Simulation summary

## Ta2Mo3 [R-3m], neutral Ta vacancy, 35-atom cell
r2SCAN+SOC results
density of states within about 0.4 eV of the Fermi level: 0.616 states/eV per atom